Task: estimate the r²SCAN+rVV10 with HSE06 band edges result for Pb(111)/orthorhombic perovskite-type LaGaO$_{3}$(120).
Answer: electron barrier 1.96 eV

Task: estimate the r²SCAN with HSE06 band edges result for a TiPt$_{8}$/GaN(0001) Schottky junction (remark: this method failed its lab check).
Answer: electron barrier 1.91 eV and hole barrier 1.24 eV

Q: What does r²SCAN+rVV10 with HSE06 band edges give for Ag(111)/valentinite-type Sb$_{2}$O$_{3}$(100)?
A: The electron barrier is 1.05 eV.

Task: estimate the r²SCAN+rVV10 with HSE06 band edges result for a TaC(100) contact on MgF$_{2}$(110) (remark: this method failed a lab check: a barrier's change between two metals on one substrate).
Answer: electron barrier 1.85 eV and hole barrier 7.78 eV